Calculated properties

RhIr5Ta2 [No. 38] / PBEsol+DMFT / coefficient of the T-linear term in the electronic heat capacity 6.912 mJ/(mol K²)
LaAg2TeO6 [P21/c] / DFT-r2SCAN / E_above_hull 72 meV atom⁻¹ / cohesive energy (E_coh) 4.34 eV/atom / electronic density of states at the Fermi level N(E_F) 0.21 per eV per atom / unenhanced Sommerfeld coefficient γ 5.0 mJ/(mol K²) / mass density 7.02 g/cm^3 / ΔE_f with SOC -1.431 eV/atom
Al2CS [No. 122] / DFT-r2SCAN / S_vib at 50 K 1.6 J/(mol K) / S_vib at 100 K 10.4 J/(mol K) / S_vib at 200 K 37.6 J/(mol K) / S_vib at 298 K 63.2 J/(mol K) / S_vib at 600 K 121.2 J/(mol K) / S_vib at 1000 K 169.2 J/(mol K)
paramontroseite VO2 [Pnma], +2% biaxial strain in the (001) plane / PBEsol+DMFT / coefficient of the T-linear term in the electronic heat capacity 28.887 mJ/(mol K²)
PdPtTe2 [C2/m] / PBEsol+DMFT / coefficient of the T-linear term in the electronic heat capacity 4.544 mJ/(mol K²)
GaCuSc [No. 187] / DFT-r2SCAN / E_above_hull 18 meV atom⁻¹ / cohesive energy (E_coh) 4.13 eV/atom / electronic density of states at the Fermi level N(E_F) 0.45 per eV per atom / unenhanced Sommerfeld coefficient γ 3.15 mJ/(mol K²) / mass density 6.01 g/cm^3
La7As5Te [No. 63] / r2SCAN+rVV10 / E_above_hull 39 meV atom⁻¹ / cohesive energy (E_coh) 5.33 eV/atom / electronic density of states at the Fermi level N(E_F) 0.50 per eV per atom / unenhanced Sommerfeld coefficient γ 15.3 mJ/(mol K²) / mass density 6.06 g/cm^3 / ΔE_f with SOC -1.689 eV/atom
Co2LiO4 [No. 10] / r2SCAN+U / S_vib at 50 K 3.5 J/(mol K) / S_vib at 100 K 15.4 J/(mol K) / S_vib at 200 K 53.9 J/(mol K) / S_vib at 298 K 95.2 J/(mol K) / S_vib at 600 K 194.6 J/(mol K) / S_vib at 1000 K 278.6 J/(mol K)
Ag3Sn with Co substituted for 7 of the 18 Ag atoms / DFT-r2SCAN (remark: it fails the test of stability) / volume change on formation from the elements -5.55 % / formation energy 0.163 eV/atom / energy above the convex hull of competing phases 0.18 eV/atom
AlAgCu [No. 107] / DFT-r2SCAN / E_above_hull 74 meV atom⁻¹ / cohesive energy (E_coh) 3.54 eV/atom / electronic density of states at the Fermi level N(E_F) 0.20 per eV per atom / unenhanced Sommerfeld coefficient γ 1.41 mJ/(mol K²) / mass density 7.67 g/cm^3
Cu3Sn with Ga on 4 of 10 Sn sites / DFT-r2SCAN / volume change on formation from the elements -9.17 % / formation energy -0.0389 eV/atom / energy above the convex hull of competing phases 0.015 eV/atom
C12H8MnN2O4 [No. 15] / r2SCAN+rVV10 / S_vib at 50 K 32 J/(mol K) / S_vib at 100 K 94 J/(mol K) / S_vib at 200 K 205 J/(mol K) / S_vib at 298 K 300 J/(mol K) / S_vib at 600 K 548 J/(mol K) / S_vib at 1000 K 802 J/(mol K)